Calculated properties

According to DFT-r2SCAN, Ca2Ga2GeO7 [P2_1] has a strongest infrared line of 676 cm-1, a strongest infrared line's intensity of 590 km/mol, a total infrared intensity of 6492 km/mol and a highest polar longitudinal frequency of 849 cm-1.

At the DFT-PBE level, BaGa2Ge2O8 [P2_1/c] shows an energy of formation of -2.01 eV per atom.

At the r2SCAN + spin-orbit coupling level, holes in InPSe3S [P1] shows a Seebeck coefficient at 900 K (doping 1e+18 per cm³) of 728 μV/K, a Seebeck coefficient at 900 K (doping 1e+19 per cm³) of 531 μV/K, a Seebeck coefficient at 900 K (doping 1e+20 per cm³) of 339 μV/K and a Seebeck coefficient at 900 K (doping 1e+21 per cm³) of 174 μV/K.

At the r2SCAN+rVV10 level, SrInBi4 [Cmcm] shows a field gradient Vzz (Sr) of -2.95 ×10²¹ V/m², a field gradient's asymmetry (Sr) of 0.21, a quadrupole coupling size (Sr) of 21.8 MHz, a highest NQR line (Sr) of 3.61 MHz, a field gradient Vzz (In) of -9.42 ×10²¹ V/m² and a field gradient's asymmetry (In) of 0.69.

According to DFT-PBEsol, KNaSe [P4/nmm] has an elastic constant C33 of 37.04 GPa, an elastic constant C44 of 11.64 GPa, a Poisson's ratio (Hill average) of 0.264, a longitudinal speed of sound in a polycrystal of 3.727 km/s, a transverse speed of sound in a polycrystal of 2.110 km/s and an elastic Debye temperature of 229.1 K.

At the DFT-HSE06 level, In vacancy in MgIn2S4 [Fd-3m] (remark: further charges may be stable) shows a transition level above valence band (+3/+1) of 0.71 eV, a transition level below conduction band (+3/+1) of 2.04 eV, a transition level above valence band (+1/-1) of 1.46 eV, a transition level below conduction band (+1/-1) of 1.29 eV, a transition level above valence band (-1/-3) of 1.80 eV and a transition level below conduction band (-1/-3) of 0.95 eV.

According to DFT-r2SCAN, Sr2MgPt3Zn4 [P-4m2] has a unscreened plasma energy of free electrons of 4.17 eV, a least unscreened plasma energy over polarisations of 3.79 eV, a lowest plasmon of 11.59 eV, a plasmonic quality −ε1/ε2 at 633 nm of 0.59, a sunlight absorbed by an opaque piece of 34 % and a daylight through a 10 nm film of 33 %.

According to r2SCAN+U, K2Co3V2O8(OH)2 [C2/m] (remark: without LO-TO splitting) has a top optical phonon of 3563 cm⁻¹.